First-principles data

Compound	Space group	Case	Method	Remark	Result	lab value
NaBeAs	P63/mmc	-	r2SCAN+rVV10	-	density ρ 3.21 g/cc; decomposition energy ΔE_d (compound minus competing phases) -128 meV per atom; cohesion energy 3.22 eV atom⁻¹	density 3.16 g/cm³ (Ni2In type, directly measured density)
CsSnAs	P63mc	-	PBEsol	doubtful	orientationally averaged electronic relative permittivity ε_r,∞ 11.54; directionally averaged lattice thermal conductivity κ_L at 300 K 1.311 W/m-K; phonon thermal conductivity perpendicular to the c-axis at 300 K 1.416 W/m-K; c-axis κ_lat at 300 K 1.101 W/m-K; Tr(κ_L)/3 at 300 K with zero isotopic mass variance 1.320 W/m-K; polarization-averaged long-wavelength refractive index 3.397	-
C14 YbOs2	-	-	r2SCAN	-	density ρ 17.56 g/cc; decomposition energy ΔE_d (compound minus competing phases) -172 meV per atom; cohesion energy 6.31 eV atom⁻¹; density of states at the Fermi energy 1.50 per eV per atom	-
NaAlSiS4	I-4	-	LDA	-	largest squared coupling factor of the thickness-shear mode 18.7 %; largest thin-film transverse piezoelectric coefficient e31,f 0.78 C/m²; (e31,f²/ε)_max 7.5 GPa	-
Y2Mg2Ru	I4/mmm	wavelength: 633, thickness: 10	r2SCAN	-	minimum plasma energy over polarizations 4.16 eV; R(633 nm) 60 %; quasi-static Q_LSPR (−ε_1/ε_2) at 633 nm 0.32; lightness L* 81; a* (redness/greenness) 0.00; b* 2	-
AlB2P2As	I-4m2	-	PBEsol	-	lowest optical-branch frequency at the BZ center (negative for an imaginary mode) 143.1 1/cm	-
LaGdN2	R-3m	-	r2SCAN	-	density ρ 7.92 g/cc; decomposition energy ΔE_d (compound minus competing phases) 29 meV per atom; cohesion energy 6.00 eV atom⁻¹	-
SnSi2O6	C2	at p = 4 GPa	AM05	-	directionally averaged hole effective mass (harmonic mean) 2.843 m₀	-
titanium(III) oxide	Cmcm	-	r2SCAN+rVV10	-	magnetic moment 0.0 Bohr magnetons per atom	-
NaFeF4	P21212	-	r2SCAN+U	-	density ρ 3.42 g/cc; decomposition energy ΔE_d (compound minus competing phases) 28 meV per atom	NaFeF4 (NaNbO2F2 type, P21/c): density 3.28 g/cm³ (single crystal, measured density)
MgZnGa	Pnma	-	r2SCAN, from the optical spectrum	-	Drude plasma frequency 5.62 eV	-
Rh2InPb	Fm-3m	-	r2SCAN	-	maximum atomic magnetic moment μ_max 0.32 μ_B; magnetization 0.11 T; abs(P(E_F)) 20 %; energy of the lowest non-ferromagnetic order relative to the ferromagnetic state 6 meV per magnetic atom	-